Task: estimate the DFT-r2SCAN result for GdHg3 (P63/mmc).
Answer: ω_p 4.65 eV, √⟨v_F²⟩ 6.42 ×10⁵ m/s, resistivity–mean free path product (ρλ) 15.7 ×10⁻¹⁶ Ω m², ω_p,min 4.43 eV, max. plasma freq. 4.75 eV and product of resistivity and electron mean free path along the most favourable axis 15.1 ×10⁻¹⁶ Ω m²

Q: What does DFT-r2SCAN give for LaCo2In5 (Immm)?
A: The ω_p is 2.31 eV, the √⟨v_F²⟩ is 3.17 ×10⁵ m/s, the resistivity–mean free path product (ρλ) is 32.2 ×10⁻¹⁶ Ω m², the ω_p,min is 1.86 eV, the max. plasma freq. is 2.57 eV and the product of resistivity and electron mean free path along the most favourable axis is 28.1 ×10⁻¹⁶ Ω m².